First-principles data

Crystal & Space group & Theory & Enthalpy of formation [eV/atom] \\
\hline
monoclinic KGdSeS & P2/m & DFT-HSE06 & -1.99 \\